| formula | space group | functional | energy above the convex hull [meV per atom] | cohesive energy [eV atom⁻¹] | DOS at the Fermi level [per eV per atom] | bare Sommerfeld coefficient [mJ/(mol K²)] | ρ [g/cm³] |
|---|---|---|---|---|---|---|---|
| Zr9S2 | I41/amd | r2SCAN | 0.0 | 5.88 | 0.93 | 24.2 | 6.35 |
| Ce2CoRu3 | R-3m | r2SCAN | 78 | 5.52 | 1.07 | 15.06 | 10.33 |